DFT results

formula  symmetry  system  method  result
Be₂N₃P  Imm2, no. 44  -  HSE06  energy of formation -1.08 eV/atom
intermetallic Mg₅Cu  P4/mmm, no. 123  -  r2SCAN  absorption of a small sphere in water (400 to 700 nm) 5.8 μm²/μm³; absorption of a small sphere in water (700 to 1350 nm) 1.5 μm²/μm³
rutile tin(IV) oxide  P4₂/mnm, no. 136  conduction-band electrons  PBEsol on HSE06 bands  drift mobility at 300 K 390 cm²/(V s); weighted mobility at 300 K 43 cm²/(V s); diffusion coefficient at 300 K 10 cm²/s; momentum relaxation time at 300 K 52 fs; acoustic branches share of resistance to nearest 5 percent 0.00; conductivity mass at 300 K 0.23 m_e
intermetallic Zr₃Mn  P4/mmm, no. 123  -  r2SCAN  calculated band gap 0.00 eV